DFT results

r2SCAN gives WO3 (P-421m) (+1.5% biaxial strain in the (110) plane) (remark: doubtful) a hole mass (harmonic mean over directions) of 1.648 m_e.
r²SCAN+U gives Na9U3Si4O20F2 (P2/m, no. 10) a bulk over shear modulus of 1.95, a longitudinal sound speed of 5.14 km/s, a transverse sound speed of 2.83 km/s, a mean sound speed of 3.16 km/s, a Debye temperature of 396 K and a minimum lattice thermal conductivity of 1.1 W/(m K).